Simulation summary

time-dependent LDA run on ReOsB4 (P-6m2) finished: main peak of electron energy loss by TDDFT = 28.3 eV
time-dependent LDA run on Tc₂H (P3̄1m, trigonal) finished: main peak of electron energy loss by TDDFT = 28.3 eV
time-dependent LDA run on rock-salt ZrN (Fm-3m) finished: main peak of electron energy loss by TDDFT = 21.8 eV
time-dependent LDA run on Cs₂BeMnCl₆ (Fm3̄m, cubic) finished: main peak of electron energy loss by TDDFT = 22.9 eV
time-dependent LDA run on Cs2SiCl6 (Fm-3m) finished: main peak of electron energy loss by TDDFT = 22.7 eV
time-dependent LDA run on Li₂MgCl₄ (Cmmm, orthorhombic) finished: main peak of electron energy loss by TDDFT = 19.5 eV
time-dependent LDA run on AtCl₄ (I4₁/amd, tetragonal) finished: main peak of electron energy loss by TDDFT = 20.4 eV
time-dependent LDA run on NaOsCl₆ (R3̄, rhombohedral) finished: main peak of electron energy loss by TDDFT = 22.4 eV
time-dependent LDA run on HfNb₄C₃N₂ (R3̄m, rhombohedral) finished: main peak of electron energy loss by TDDFT = 24.2 eV